Calculated properties

At the r²SCAN+rVV10 level, MgZnSe₂ [Pmc2₁, orthorhombic] shows a band gap pressure coefficient of 68.2 meV/GPa, a calculated band-gap deformation potential dE_g/d ln V of -3.97 eV, a calculated volume deformation potential of the minimum direct band gap of -3.97 eV and a bulk modulus of elasticity of 58.2 GPa.
According to r²SCAN, Ni₃Rh₃Pt₂ [Pmmm, orthorhombic] has an ω_p of 5.76 eV, an rms band velocity at the Fermi level of 4.02 ×10⁵ m/s, a product of electrical resistivity ρ and carrier mean free path λ of 6.67 ×10⁻¹⁶ Ω m², a minimum plasma frequency of 5.59 eV, a maximum plasma energy ħω_p of 5.88 eV and a product of bulk resistivity and mean free path (ρ_0λ) along the optimal axis of 6.41 ×10⁻¹⁶ Ω m².
At the r²SCAN+rVV10 level, Cs₃Pr₃NpS₈ [R3̄m, rhombohedral] shows an electric field gradient (EFG) V_zz at cesium nuclei of -13.4 ×10²¹ V/m², a (V_xx − V_yy)/V_zz at the Cs site of 0.35, a Cs quadrupolar coupling constant C_Q (absolute value) of 1.11 MHz and a highest zero-field quadrupole resonance frequency of the Cs nuclei of 0.235 MHz.
At the r²SCAN+rVV10 with HSE06 band edges level, a substitutional P impurity at the S site (P(S)) in potassium lanthanum sulfide [R3̄m, rhombohedral] shows an unpaired-electron count n_unp at a net charge of +3 of 0.00, an unpaired-electron count n_unp at a net charge of 0 of 1 and an unpaired-electron count n_unp at a net charge of -1 of 0.00.